Formula, Space group, Case, Functional, Remark, Longitudinal sound velocity vl (polycrystalline) [km s⁻¹], Polycrystalline transverse sound velocity [km s⁻¹], Debye temperature from elastic wave velocities [K], measured
Sr2Zn3Al, Cm, -, PBEsol, -, 3.913, 2.210, 256.8, -
VRhSn, F-43m, -, PET-OMAD-S (machine-learned potential), -, 5.082, 2.376, 304.8, -
Hf2CrIr, P4/mmm, -, r2SCAN, -, 4.274, 2.184, 283.2, -
Al2B4AsP3Sb2, Cm, -, PET-OMAD-S (machine-learned potential), -, 6.602, 3.796, 489.1, -
KNaCaSn, F-43m, -, PET-OMat-S (machine-learned potential), -, 3.628, 2.188, 227.9, -
Cr3GaN, Cmcm, -, PBEsol, doubtful, 6.257, 3.611, 539.5, -
NiFeCo6, Cmmm, -, PBEsol, -, 6.366, 3.408, 517.3, -
MnCo2B4, Immm, -, r2SCAN, -, 8.535, 4.960, 833.8, -
TiMnCo4Sn2, P4/mmm, "m/n superlattice, m = 1, n = 1", r2SCAN, -, 5.777, 3.222, 447.9, -
Ca6SeTeS4, C2, -, PBEsol, -, 5.614, 3.337, 379.9, -
Sr2CuAgAl4Si2, C2, -, HSE06, -, 5.735, 3.525, 425.3, -
In4AuSb4As, Imm2, -, PBEsol, -, 3.049, 1.146, 122.0, -
ZrIr7, Fm-3m, -, GFN1-xTB (tight binding), -, 4.066, 2.288, 298.1, -
In2Ga3AlP6, Pmm2, -, PBEsol, -, 5.734, 3.233, 383.1, -
rock salt zirconium(III) nitride, -, -, PET-MAD-S 1.6 (machine-learned potential), -, 7.327, 4.289, 615.7, "Debye temperature = 515 K (B1, calorimetric, computed per mole of metal atoms, not per mole of all atoms, low-temperature specific heat)"
BaAlAuGa2, Imm2, -, PBEsol, -, 3.842, 2.127, 251.9, -